Simulation summary

Task: estimate the MACE-MPA-0 (machine-learned potential) result for La3YAl4O12 in Im-3m.
Answer: unit-cell volume (Z = 2) 436.1 Å³

Task: estimate the MACE-MPA-0 (machine-learned potential) result for La2ScAlO6 in I4/m.
Answer: unit-cell volume (Z = 2) 244.3 Å³ and volume per atom 12.22 Å³

Q: What does LDA give for RbBiS2 in R-3m?
A: The unit-cell volume (hexagonal axes, Z = 3) is 324.4 Å³.

Task: estimate the r2SCAN result for Sn3CdSSe3 in R3m.
Answer: unit-cell volume (hexagonal axes) 618.3 Å³ and number of atoms in the cell 24

Q: What does PBE give for 2H-GaSb?
A: The unit-cell volume (4 atoms) is 119.9 Å³.

Task: estimate the r2SCAN+rVV10 result for KNaLa2O4 in Pmma.
Answer: unit-cell volume 280.3 Å³ and number of formula units Z 2

Q: What does LDA give for KTaO3 in Pm-3m?
A: The unit-cell volume is 61.75 Å³ and the number of atoms in the cell is 5.

Task: estimate the r2SCAN+rVV10 result for CrVO2(OH)2 in Pm, monoclinic.
Answer: unit-cell volume 70.08 Å³, number of formula units Z 1 and volume per atom 8.760 Å³

Task: estimate the r2SCAN+D3(BJ)-ATM result for ordered BaZr0.5Ti0.5O3 in P4/mmm, tetragonal.
Answer: unit-cell volume 137.0 Å³, number of atoms in the cell 10 and volume per atom 13.70 Å³

Q: What does HSE06 give for LaZr in Pm-3m?
A: The unit-cell volume is 57.55 Å³ and the number of atoms in the cell is 2.

Task: estimate the r2SCAN result for TiAl in I41/amd, tetragonal.
Answer: unit-cell volume 129.8 Å³ and number of formula units Z 4

Task: estimate the r2SCAN result for Cu7P in Fm-3m, cubic.
Answer: unit-cell volume 370.9 Å³ and number of atoms in the cell 32